Sr5Cr3F19 in P1 was studied in r2SCAN (remark: the magnetic order is undecided), where its magnetic moment equals 9.00 μB per formula unit.

RhGa13In2O24 in P1 was studied in r2SCANh, where its magnetic moment equals 0.00 μB/formula unit.

Mn2InRbF10 in Pmma was studied in PBE+U (remark: another spin order may be lower), where its magnetic moment equals 7.99 μB per formula unit.

Within vdW-DF-C09, CuCo2 in I4/mcm (remark: another spin order may be lower) is found to have a magnetic moment per formula unit of 3.24 μB.